Within PBEsol, Nb$_{2}$Ti$_{3}$Mo$_{4}$ (P-3m1, No. 164) is found to have a volume of the unit cell of 143.2 Å³, a number of atoms in the cell of 9 and a volume per atom of 15.91 Å³.
Within HSE06+D3, CaPS$_{3}$ (R-3, No. 148) is found to have a volume of the unit cell (hexagonal axes, Z = 6) of 728.8 Å³ and a volume per atom of 24.29 Å³.
Within SevenNet-l3i5 (machine-learned potential), FeCo4Sn5 (P4/mmm) is found to have a volume of the unit cell of 157.3 Å³ and a number of atoms in the cell of 10.
Within r²SCAN, MnFeCoNi (F-43m) is found to have a volume of the unit cell of 190.9 Å³ and a number of atoms in the cell of 16.
CsYLuF7 (Amm2) was studied in PBEsol, where its volume of the unit cell equals 341.9 Å³ and its number of formula units Z equals 2.
CsCdAsBr6 (P312) was studied in r²SCAN+rVV10, where its volume of the unit cell equals 340.2 Å³ and its number of formula units Z equals 1.
HfRuCoAl (F-43m) was studied in SCAN, where its volume of the unit cell equals 223.8 Å³ and its number of formula units Z equals 4.
Within MACE-MPA-0 (machine-learned potential), B19 TiPt is found to have a volume of the unit cell of 62.54 Å³ and a number of atoms in the cell of 4.
ZrCuSn (P6$_{3}$mc, No. 186) was studied in LDA, where its volume of the unit cell equals 107.1 Å³, its number of atoms in the cell equals 6 and its volume per atom equals 17.85 Å³.
Within r²SCAN+rVV10, epsilon-InSe is found to have a volume of the unit cell of 235.5 Å³ and a number of atoms in the cell of 8.
RuIr$_{3}$ (Fmmm, No. 69) was studied in PBEsol, where its volume of the unit cell (Z = 4) equals 221.7 Å³.
MnPt$_{2}$Al (Cmmm, No. 65) was studied in r²SCAN (remark: not the ground state), where its volume of the unit cell equals 116.8 Å³ and its number of formula units Z equals 2.